DFT results

* melt-quenched amorphous Fe–Mo–B (62 at.% Fe, 12 at.% Mo and 26 at.% B): r²SCAN (remark: a learned potential made the glass) specific mass 7.62 g/cc
* P63/mcm Mn5Ge3(10-10) on P-4m2 AlInP2(100) [zincblende (110)]: r2SCAN+rVV10 shortest interatomic distance across the interface 2.29 Å, interface dipole (ID) -0.13 eV